Calculated properties

r2SCAN run on NbS (I41md) (remark: metallic, and in good metals electrons carry most of the heat) finished: electronic thermal conductivity from the Wiedemann–Franz law at 300 K = 20 W/(m·K), Pugh's ratio B/G = 1.84, longitudinal sound velocity = 7.01 km/s, vt = 3.93 km/s, vm = 4.38 km/s, Debye temperature θD = 521 K, minimal lattice thermal conductivity (k_min) = 1.3 W/(m·K)
r2SCAN run on Ca2Ge3Zn6 (P-62m) (remark: metallic, and in good metals electrons carry most of the heat) finished: electronic thermal conductivity from the Wiedemann–Franz law at 300 K = 13 W/(m·K), Pugh's ratio B/G = 1.57, longitudinal sound velocity = 4.75 km/s, vt = 2.79 km/s, vm = 3.09 km/s, Debye temperature θD = 347 K, minimal lattice thermal conductivity (k_min) = 0.82 W/(m·K)
r2SCAN run on Al2Ca3Si2 (Immm) (remark: metallic, and in good metals electrons carry most of the heat) finished: electronic thermal conductivity from the Wiedemann–Franz law at 300 K = 18 W/(m·K), Pugh's ratio B/G = 1.37, longitudinal sound velocity = 6.84 km/s, vt = 4.16 km/s, vm = 4.60 km/s, Debye temperature θD = 471 K, minimal lattice thermal conductivity (k_min) = 1.0 W/(m·K)
r2SCAN run on La6O2Sn3 (I4/mmm) (remark: metallic, and in good metals electrons carry most of the heat) finished: electronic thermal conductivity from the Wiedemann–Franz law at 300 K = 8.6 W/(m·K), Pugh's ratio B/G = 1.96, longitudinal sound velocity = 4.06 km/s, vt = 2.24 km/s, vm = 2.50 km/s, Debye temperature θD = 241 K, minimal lattice thermal conductivity (k_min) = 0.50 W/(m·K)
r2SCAN run on CInY2 (R-3m) (remark: metallic, and in good metals electrons carry most of the heat) finished: electronic thermal conductivity from the Wiedemann–Franz law at 300 K = 13 W/(m·K), Pugh's ratio B/G = 2.72, longitudinal sound velocity = 4.39 km/s, vt = 2.18 km/s, vm = 2.45 km/s, Debye temperature θD = 257 K, minimal lattice thermal conductivity (k_min) = 0.60 W/(m·K)
r2SCAN run on Co2MnSn3 (Cmmm) (remark: metallic, and in good metals electrons carry most of the heat) finished: κe at 300 K (Wiedemann–Franz, PBEsol) = 15 W/(m·K), Pugh's ratio B/G = 1.65, longitudinal sound velocity = 4.66 km/s, vt = 2.70 km/s, vm = 3.00 km/s, Debye temperature θD = 341 K, minimal lattice thermal conductivity (k_min) = 0.82 W/(m·K)
r2SCAN run on As3S4Y8 (C2/m) (remark: metallic, and in good metals electrons carry most of the heat) finished: electronic thermal conductivity from the Wiedemann–Franz law at 300 K = 16 W/(m·K), Pugh's ratio B/G = 1.57, longitudinal sound velocity = 5.60 km/s, vt = 3.29 km/s, vm = 3.65 km/s, Debye temperature θD = 378 K, minimal lattice thermal conductivity (k_min) = 0.82 W/(m·K)
r2SCAN run on Ge3Ni2Sc2 (Cmcm) (remark: metallic, and in good metals electrons carry most of the heat) finished: electronic thermal conductivity from the Wiedemann–Franz law at 300 K = 12 W/(m·K), Pugh's ratio B/G = 1.63, longitudinal sound velocity = 5.96 km/s, vt = 3.46 km/s, vm = 3.84 km/s, Debye temperature θD = 457 K, minimal lattice thermal conductivity (k_min) = 1.1 W/(m·K)
r2SCAN run on AsB2Nb4Sn (P-6m2) (remark: metallic, and in good metals electrons carry most of the heat) finished: electronic thermal conductivity from the Wiedemann–Franz law at 300 K = 27 W/(m·K), Pugh's ratio B/G = 1.61, longitudinal sound velocity = 6.44 km/s, vt = 3.76 km/s, vm = 4.17 km/s, Debye temperature θD = 496 K, minimal lattice thermal conductivity (k_min) = 1.2 W/(m·K)
r2SCAN run on SrAg2Al3 (P6/mmm) (remark: metallic, and in good metals electrons carry most of the heat) finished: electronic thermal conductivity from the Wiedemann–Franz law at 300 K = 65 W/(m·K), Pugh's ratio B/G = 1.48, longitudinal sound velocity = 5.22 km/s, vt = 3.11 km/s, vm = 3.44 km/s, Debye temperature θD = 377 K, minimal lattice thermal conductivity (k_min) = 0.86 W/(m·K)
r2SCAN run on AgCuSc (I4mm) (remark: metallic, and in good metals electrons carry most of the heat) finished: electronic thermal conductivity from the Wiedemann–Franz law at 300 K = 67 W/(m·K), Pugh's ratio B/G = 2.43, longitudinal sound velocity = 4.76 km/s, vt = 2.45 km/s, vm = 2.75 km/s, Debye temperature θD = 320 K, minimal lattice thermal conductivity (k_min) = 0.82 W/(m·K)
r2SCAN run on Cr3Si-type Nb3Pt, for T = 300 K (remark: metallic, and in good metals electrons carry most of the heat; the lattice part leaves out scattering by electrons, so may be too high) finished: κe at 300 K (Wiedemann–Franz, PBEsol+SOC) = 2.6 W/(m·K), κ_lat = 13 W/(m·K), lattice thermal conductivity without isotope scattering = 13 W/(m·K), lattice thermal conductivity κL for 100 nm grains = 8.7 W/(m·K), lattice contribution to the thermal diffusivity = 5.6 mm²/s, volumetric heat capacity at constant volume = 2.29 MJ/(m³ K), heat-capacity-weighted anharmonic linewidth-to-frequency ratio in percent = 0.61
r2SCAN run on SrCuSi (P-6m2) (remark: metallic, and in good metals electrons carry most of the heat) finished: electronic thermal conductivity from the Wiedemann–Franz law at 300 K = 41 W/(m·K), Pugh's ratio B/G = 2.13, longitudinal sound velocity = 4.82 km/s, vt = 2.59 km/s, vm = 2.89 km/s, Debye temperature θD = 305 K, minimal lattice thermal conductivity (k_min) = 0.70 W/(m·K)
r2SCAN run on Mg12Sr (I4/mmm) (remark: metallic, and in good metals electrons carry most of the heat) finished: electronic thermal conductivity from the Wiedemann–Franz law at 300 K = 57 W/(m·K), Pugh's ratio B/G = 1.43, longitudinal sound velocity = 5.94 km/s, vt = 3.57 km/s, vm = 3.95 km/s, Debye temperature θD = 403 K, minimal lattice thermal conductivity (k_min) = 0.85 W/(m·K)
r2SCAN run on Ge2LaNiSi (I4mm) (remark: metallic, and in good metals electrons carry most of the heat) finished: electronic thermal conductivity from the Wiedemann–Franz law at 300 K = 54 W/(m·K), Pugh's ratio B/G = 1.79, longitudinal sound velocity = 5.19 km/s, vt = 2.93 km/s, vm = 3.26 km/s, Debye temperature θD = 370 K, minimal lattice thermal conductivity (k_min) = 0.89 W/(m·K)
r2SCAN+rVV10 run on AsTe (Fm-3m) (remark: metallic, and in good metals electrons carry most of the heat) finished: κe at 300 K (Wiedemann–Franz, PBEsol+SOC) = 67 W/(m·K), Pugh's ratio B/G = 3.09, longitudinal sound velocity = 3.91 km/s, vt = 1.86 km/s, vm = 2.09 km/s, Debye temperature θD = 212 K, minimal lattice thermal conductivity (k_min) = 0.49 W/(m·K)
r2SCAN run on Y2MgAl (Fm-3m) (remark: metallic, and in good metals electrons carry most of the heat) finished: electronic thermal conductivity from the Wiedemann–Franz law at 300 K = 24 W/(m·K), Pugh's ratio B/G = 1.44, longitudinal sound velocity = 5.37 km/s, vt = 3.23 km/s, vm = 3.57 km/s, Debye temperature θD = 363 K, minimal lattice thermal conductivity (k_min) = 0.77 W/(m·K)
r2SCAN run on FeB-type TiSi (Pnma), at 300 K (remark: metallic, and in good metals electrons carry most of the heat; the lattice part leaves out scattering by electrons, so may be too high) finished: electronic thermal conductivity from the Wiedemann–Franz law at 300 K = 35 W/(m·K), phononic part of the thermal conductivity for heat flow along the crystallographic a axis = 26 W/(m·K), lattice thermal conductivity along the b axis = 31 W/(m·K), c-axis lattice thermal conductivity = 27 W/(m·K); vs lab value: thermal conductivity = 17.2 W/(m K) (298 K)
r2SCAN run on Cu2ScSi2 (I4/mmm) (remark: metallic, and in good metals electrons carry most of the heat) finished: electronic thermal conductivity from the Wiedemann–Franz law at 300 K = 75 W/(m·K), Pugh's ratio B/G = 1.76, longitudinal sound velocity = 6.65 km/s, vt = 3.78 km/s, vm = 4.20 km/s, Debye temperature θD = 513 K, minimal lattice thermal conductivity (k_min) = 1.3 W/(m·K)
r2SCAN run on Al3MoSc4 (I4/mmm) (remark: metallic, and in good metals electrons carry most of the heat) finished: electronic thermal conductivity from the Wiedemann–Franz law at 300 K = 22 W/(m·K), Pugh's ratio B/G = 1.63, longitudinal sound velocity = 6.58 km/s, vt = 3.82 km/s, vm = 4.24 km/s, Debye temperature θD = 473 K, minimal lattice thermal conductivity (k_min) = 1.1 W/(m·K)
r2SCAN run on MnP-type NiSi, for T = 300 K (remark: metallic, and in good metals electrons carry most of the heat; the lattice part leaves out scattering by electrons, so may be too high) finished: electronic thermal conductivity from the Wiedemann–Franz law at 300 K = 79 W/(m·K), phononic part of the thermal conductivity for heat flow along the crystallographic a axis = 12 W/(m·K), lattice thermal conductivity along the b axis = 11 W/(m·K), c-axis lattice thermal conductivity = 12 W/(m·K)
r2SCAN run on ordered Ta0.5Nb0.5Mo (P4/mmm) (remark: metallic, and in good metals electrons carry most of the heat) finished: electronic thermal conductivity from the Wiedemann–Franz law at 300 K = 150 W/(m·K), Pugh's ratio B/G = 2.94, longitudinal sound velocity = 5.42 km/s, vt = 2.62 km/s, vm = 2.94 km/s, Debye temperature θD = 343 K, minimal lattice thermal conductivity (k_min) = 0.91 W/(m·K)
r2SCAN run on Ti6O (P-31c), at 300 K (remark: metallic, and in good metals electrons carry most of the heat; the lattice part leaves out scattering by electrons, so may be too high) finished: electronic thermal conductivity from the Wiedemann–Franz law at 300 K = 7.7 W/(m·K), phononic part of the thermal conductivity for heat flow along the crystallographic a axis = 9.3 W/(m·K), lattice thermal conductivity along the b axis = 9.3 W/(m·K), c-axis lattice thermal conductivity = 15 W/(m·K); vs lab value: Ti6O (phase not stated): thermal conductivity = 4.39 W/(m K) (300 to 1100 K)
r2SCAN run on ScSbSe (P4/nmm) (remark: metallic, and in good metals electrons carry most of the heat) finished: electronic thermal conductivity from the Wiedemann–Franz law at 300 K = 45 W/(m·K), Pugh's ratio B/G = 1.50, longitudinal sound velocity = 4.51 km/s, vt = 2.68 km/s, vm = 2.97 km/s, Debye temperature θD = 305 K, minimal lattice thermal conductivity (k_min) = 0.65 W/(m·K)
r2SCAN run on AlCu2Hf (P63/mmc) (remark: metallic, and in good metals electrons carry most of the heat) finished: electronic thermal conductivity from the Wiedemann–Franz law at 300 K = 34 W/(m·K), Pugh's ratio B/G = 1.79, longitudinal sound velocity = 5.26 km/s, vt = 2.98 km/s, vm = 3.31 km/s, Debye temperature θD = 400 K, minimal lattice thermal conductivity (k_min) = 1.0 W/(m·K)
r2SCAN run on Pt7Ga (Fm-3m) (remark: metallic, and in good metals electrons carry most of the heat) finished: electronic thermal conductivity from the Wiedemann–Franz law at 300 K = 28 W/(m·K), Pugh's ratio B/G = 4.41, longitudinal sound velocity = 4.11 km/s, vt = 1.71 km/s, vm = 1.94 km/s, Debye temperature θD = 233 K, minimal lattice thermal conductivity (k_min) = 0.68 W/(m·K)
r2SCAN run on NiPt (I41/amd) (remark: metallic, and in good metals electrons carry most of the heat) finished: κe at 300 K (Wiedemann–Franz, PBEsol) = 120 W/(m·K), Pugh's ratio B/G = 3.04, vt = 2.19 km/s, vm = 2.46 km/s, Debye temperature θD = 310 K, minimal lattice thermal conductivity (k_min) = 0.89 W/(m·K)
r2SCAN run on AgCu4Dy (F-43m) (remark: metallic, and in good metals electrons carry most of the heat) finished: electronic thermal conductivity from the Wiedemann–Franz law at 300 K = 24 W/(m·K), Pugh's ratio B/G = 2.84, longitudinal sound velocity = 4.26 km/s, vt = 2.09 km/s, vm = 2.35 km/s, Debye temperature θD = 285 K, minimal lattice thermal conductivity (k_min) = 0.78 W/(m·K)
r2SCAN run on As2Zr (Pnma) (remark: metallic, and in good metals electrons carry most of the heat) finished: electronic thermal conductivity from the Wiedemann–Franz law at 300 K = 14 W/(m·K), Pugh's ratio B/G = 1.54, longitudinal sound velocity = 5.61 km/s, vt = 3.31 km/s, vm = 3.67 km/s, Debye temperature θD = 408 K, minimal lattice thermal conductivity (k_min) = 0.95 W/(m·K)
r2SCAN run on MoVZr (Imma) (remark: metallic, and in good metals electrons carry most of the heat) finished: electronic thermal conductivity from the Wiedemann–Franz law at 300 K = 19 W/(m·K), Pugh's ratio B/G = 3.70, longitudinal sound velocity = 5.46 km/s, vt = 2.43 km/s, vm = 2.74 km/s, Debye temperature θD = 315 K, minimal lattice thermal conductivity (k_min) = 0.86 W/(m·K)
r2SCAN run on C2Nb4SZn (P-6m2) (remark: metallic, and in good metals electrons carry most of the heat) finished: electronic thermal conductivity from the Wiedemann–Franz law at 300 K = 13 W/(m·K), Pugh's ratio B/G = 1.71, longitudinal sound velocity = 6.61 km/s, vt = 3.79 km/s, vm = 4.21 km/s, Debye temperature θD = 518 K, minimal lattice thermal conductivity (k_min) = 1.4 W/(m·K)
r2SCAN run on Si6TaV2 (C222) (remark: metallic, and in good metals electrons carry most of the heat) finished: electronic thermal conductivity from the Wiedemann–Franz law at 300 K = 17 W/(m·K), Pugh's ratio B/G = 1.21, longitudinal sound velocity = 7.94 km/s, vt = 4.98 km/s, vm = 5.48 km/s, Debye temperature θD = 691 K, minimal lattice thermal conductivity (k_min) = 1.8 W/(m·K)